Computed values

CoSiF6 (R-3) was studied in DFT-HSE06, where its calculated band gap equals 5.3 eV. Within DFT-r2SCAN, LuRhF6 (R-3, No. 148) (remark: doubtful: two programs disagree under PBEsol) is found to have a softest optical mode frequency at q = 0 (negative if unstable) of 123.0 cm⁻¹ and a signed birefringence (nε − nω) of 0.043. Within r2SCAN + SOC, electrons in BaLaCuTeS2 (Cmcm) is found to have a Seebeck coefficient at room temperature and a carrier concentration of 1e+18 cm⁻³ of -474 μV K⁻¹, a Seebeck coefficient at room temperature and a carrier concentration of 1e+19 cm⁻³ of -278 μV K⁻¹, a Seebeck coefficient at room temperature and a carrier concentration of 1e+20 cm⁻³ of -107 μV K⁻¹ and a Seebeck coefficient at room temperature and a carrier concentration of 1e+21 cm⁻³ of -25 μV K⁻¹. Within DFT-r2SCAN, TlNi8F24 (Pm-3, No. 200) is found to have a cell volume per atom of 12 Å^3/atom. PtGeSe (P213) was studied in DFT-r2SCAN, where its Ge–Se nearest-neighbor distance equals 2.47 Å and its Pt–Ge nearest-neighbor distance equals 2.48 Å. Mg2Zn2S3Se (Pm, No. 6) (-1.6% uniaxial strain parallel to [010]) was studied in DFT-r2SCAN, where its maximum distance from Se to its first-shell neighbors equals 2.554 Å and its average transverse strain equals 0.490 %. Within DFT-r2SCAN, ScHf2InN (P4/mmm, No. 123) is found to have a ΔHf of -1.0 eV per atom. Within DFT-r2SCAN, Hf6MnRu5 (Immm, No. 71) is found to have a mean Hf Bader volume of 13.0 Å³, a mean Mn Bader volume of 16.1 Å³ and a mean Ru Bader volume of 21.1 Å³. Within DFT-r2SCAN, CuBSe2 (Pna21, No. 33) is found to have an αe of 0.163, an e⁻ polaron binding energy of 7.6 meV, an electron polaron effective mass of 0.56 m0, a hole polaron coupling constant (Froehlich alpha) of 0.156, an Eb (hole polaron) of 7.2 meV and a hole polaron effective mass of 0.47 m0. ScCu5 (P6/mmm, No. 191) was studied in DFT-r2SCAN, where its 3d-projected electron count per Sc site in the occupied bands equals 1.8, its occupied Sc 3d band centre relative to EF equals -2.35 eV, its 3d-projected electron count per Cu site in the occupied bands equals 9.8 and its occupied Cu 3d band centre relative to EF equals -3.27 eV. A S vacancy defect in Cu2ZnSnSe3S (P1, No. 1) (in the growth environment that most promotes this defect) was studied in r2SCAN with HSE06 band edges (remark: further charges may be stable), where its defect formation energy of the 0 charge state for EF at the valence band edge equals 1.25 eV. Within HSE06 + SOC, holes in the valence band of Ag6TeO6 (silver orthotellurate) (R-3, No. 148) is found to have a Seebeck coefficient at 600 K and a carrier concentration of 1e+18 cm⁻³ of 772 μV K⁻¹, a Seebeck coefficient at 600 K and a carrier concentration of 1e+19 cm⁻³ of 574 μV K⁻¹, a Seebeck coefficient at 600 K and a carrier concentration of 1e+20 cm⁻³ of 376 μV K⁻¹ and a Seebeck coefficient at 600 K and a carrier concentration of 1e+21 cm⁻³ of 177 μV K⁻¹. Ba2PtZrO6 (Fm-3m, No. 225) was studied in r2SCAN + SOC, where its equilibrium electron-hole pair density of the undoped crystal at 900 K equals 5.2e+15 cm^-3. Within r2SCAN+rVV10, CsCdNpTe3 (Cmcm) is found to have a zz component of the Cs electric-field-gradient tensor in its principal axis system of 2.08 ×10²¹ V/m², an EFG asymmetry (Cs) of 0.44, a magnitude of e²qQ/h at the Cs site of 0.173 MHz, a highest ν_NQR(Cs) of 0.036 MHz, a zz component of the Cd electric-field-gradient tensor in its principal axis system of -5.65 ×10²¹ V/m² and an EFG asymmetry (Cd) of 0.30. C6H3I3 (P212121) (at 3 GPa) was studied in rVV10, where its mh* (harmonic average over directions) equals 1.121 m0. Within DFT (LDA), KScO2 (P63/mmc, No. 194) is found to have a ΔHf of -3.1 eV per atom. Within r2SCAN+D3(BJ)-ATM, SrZnGe2O6 (R-3, No. 148) is found to have a softest optical mode frequency at q = 0 (negative if unstable) of 95.53 cm⁻¹, a relative permittivity εr (electronic contribution, averaged over directions) of 3.170, a direction-averaged n(0) of 1.780 and a signed birefringence (nε − nω) of -0.140. Ag2InGa4 (C2/m) was studied in vdW-DF3-opt1, where its calculated band gap equals 0.0 eV. VMo (Cmmm, No. 65) was studied in mBEEF, where its electronic density of states near the Fermi level (within about 0.4 eV) equals 0.895 states/eV per atom. WF3 (C2/m) (+0.8% biaxial strain in the (001) plane) was studied in rVV10, where its strain energy per atom equals 1.490 meV per atom and its mean in-plane normal stress in the tension-positive convention equals 2.410 GPa. Zn5S4Te (R3m) was studied in Stillinger-Weber (force field) (remark: without LO-TO splitting), where its highest phonon wavenumber at q = 0 (without LO–TO splitting) equals 453 cm⁻¹. Ba2Ga2O5 (Ima2, No. 46) (with the lattice vectors of Ba2In2O5) was studied in DFT-PBEsol (remark: doubtful), where its mh* (harmonic average over directions) equals 2.311 m0. K2NaMnF6 (I4/mmm, No. 139) was studied in r2SCAN+U, where its distance to the convex hull equals 0.0 meV per atom and its density equals 3.15 g/cm^3. antifluorite sodium polonide was studied in r2SCAN+rVV10, where its density of states effective mass for electrons equals 0.17 m0, its effective density of states at the conduction band edge at room temperature equals 1.8e+18 cm^-3, its splitting between the lowest and second-lowest conduction bands equals 4.09 eV, its effective hole mass equals 1.5 m0, its valence band DOS mass equals 5.4 m0 and its VB effective density of states at room temperature equals 3.1e+20 cm^-3. Within DFT-r2SCAN, WCoP2 (P63/mmc) is found to have a ΔHf of -0.5 eV per atom. Within DFT-r2SCAN, SrY5 (Amm2, No. 38) is found to have a 4d-projected electron count per Y site in the occupied bands of 2.0 and an occupied Y 4d band centre relative to EF of -0.88 eV. Within r2SCAN with HSE06 band edges, Tb on Hf's site in Hf3GeO8 (I-42m) (site 2a at 0 0 0) is found to have a number of unpaired non-4f electrons (q = 0) of 1 and a number of unpaired non-4f electrons (q = -1) of 0.00. Within DFT-r2SCAN, the Co_Zr–Zr_Co double antisite in τ-Zr2Co21B6 (charge: 0) is found to have a ΔE for site exchange of a nearby atom pair of 0.34 eV. Within DFT-r2SCAN, Tl2WO4 (thallium(I) tungstate) (P-3m1, No. 164) is found to have a distance to the convex hull of 10 meV per atom, a cohesive energy of 5.11 eV per atom, a density of 7.79 g/cm^3 and a DFT+SOC formation energy of -1.691 eV per atom. As measured, Tl2WO4 (hexagonal) has a density of 7.854 g/cm³. As measured, Tl2WO4 (phase not stated) has a formation enthalpy of -1159 kJ/mol (298 K). SnB2O3F2 (P31m, No. 157) was studied in r2SCAN+rVV10, where its averaged Sn self-IFC equals 124 N/m, its averaged B self-IFC equals 509 N/m, its averaged O self-IFC equals 390 N/m and its averaged F self-IFC equals 206 N/m. Within DFT-r2SCAN, Au3Cu (P4/mmm, No. 123) is found to have a softest optical mode frequency at q = 0 (negative if unstable) of 52.33 cm⁻¹. Within DFT-r2SCAN, the (0 2 1) face of Sc6Au5Cd (Cmmm, No. 65) is found to have a surface energy σ of 1.3 J/m^2.